Calculated properties

r2SCAN+rVV10 run on C12H10CuN4O4 (P21/c) finished: energy above the ground-state hull = 466 meV per atom, energy of cohesion = 4.87 eV/atom, theoretical density = 1.88 g/cm3
r2SCAN+rVV10 run on Sr6TeSe5 (C2/m) finished: energy above the ground-state hull = 13 meV per atom, energy of cohesion = 4.62 eV/atom, theoretical density = 4.61 g/cm3, formation energy E_f calculated with spin–orbit coupling (SOC) = -2.314 eV/atom
r2SCAN+rVV10 run on C₄H₆O₄Zn (P2₁/c) finished: energy above the ground-state hull = 104 meV per atom, energy of cohesion = 4.62 eV/atom, theoretical density = 2.05 g/cm3
r2SCAN run on Ca4(CN2)N2 (Pnma) finished: energy above the ground-state hull = 0.0 meV per atom, energy of cohesion = 4.91 eV/atom, theoretical density = 2.70 g/cm3
r2SCAN+rVV10 run on TlLiNa₂Cl₆ (R3) finished: energy above the ground-state hull = 9 meV per atom, energy of cohesion = 3.06 eV/atom, theoretical density = 3.16 g/cm3, formation energy E_f calculated with spin–orbit coupling (SOC) = -1.642 eV/atom
r2SCAN+U+rVV10 run on C7H10CoN2O11 (P-1) finished: energy above the ground-state hull = 335 meV per atom, theoretical density = 2.11 g/cm3
r2SCAN run on GdLiO₂ (Pnma) finished: energy above the ground-state hull = 0.0 meV per atom, energy of cohesion = 5.89 eV/atom, theoretical density = 6.30 g/cm3
r2SCAN run on Ba3Al3N5 (P-1) finished: energy above the ground-state hull = 42 meV per atom, energy of cohesion = 4.89 eV/atom, theoretical density = 5.24 g/cm3
r2SCAN+U run on CsTiS₂O₈ (P1̄) finished: energy above the ground-state hull = 0.0 meV per atom, theoretical density = 3.27 g/cm3
r2SCAN run on ZrAg₂KF₈ (P1̄) finished: energy above the ground-state hull = 83 meV per atom, energy of cohesion = 4.30 eV/atom, theoretical density = 4.32 g/cm3
r2SCAN run on TlYCu2F8 (I422) finished: energy above the ground-state hull = 37 meV per atom, energy of cohesion = 4.46 eV/atom, theoretical density = 5.52 g/cm3, formation energy E_f calculated with spin–orbit coupling (SOC) = -2.696 eV/atom
r2SCAN+U run on Na2Li2NiF6 (P-31m) finished: energy above the ground-state hull = 44 meV per atom, theoretical density = 3.30 g/cm3